Simulation summary

Q: What does HSEsol give for intermetallic Ni<sub>2</sub>Fe<sub>2</sub>Co<sub>2</sub>Pd (Cm) (R3m-ordered, unlike-pair fraction 0%) (remark: doubtful: it includes the strain energy of another functional's geometry)?
A: The relative energy taking the Pm atomic ordering with 46% unlike-species pairs as zero is 52.71 meV/atom.